Calculated properties

According to r2SCAN, LaThTe6 (Amm2) has a unit-cell volume (Z = 2) of 527.0 Å³. At the r2SCAN+U+rVV10 level, CaV3O8 (C2/m) shows a unit cell volume of 313.0 Å³ and a number of atoms in the cell of 24.